crystal  symmetry  method  result
Cd2HgSSe2  #156  HSE06 hybrid DFT  cell volume V 167.7 Å³; number of formula units Z 1; volume per atom 27.95 Å³
SnGe5Si2  #82  r2SCAN meta-GGA  volume of the conventional unit cell 373.6 Å³; number of formula units Z 2
B2 ScPd  -  HSE06 hybrid DFT  volume of the unit cell (Z = 1) 35.98 Å³
Ti-Ta-W compound TiTa6W  #160  DFT (PBE)  unit cell volume (hexagonal axes, 24 atoms) 427.0 Å³
potassium lithium zinc selenide KLiZnSe2  #119  DFT (PBEsol)  unit cell volume (10 atoms) 226.0 Å³
titanium oxide TiO2  #154  MS2  volume of the unit cell (Z = 3) 165.2 Å³
La-Ir compound LaIr  #194  DFT (PBEsol)  unit cell volume 97.08 Å³; number of atoms in the cell 4
Zn2STe  R3m  DFT (PBEsol)  volume of the unit cell (hexagonal axes) 281.7 Å³; number of formula units Z 3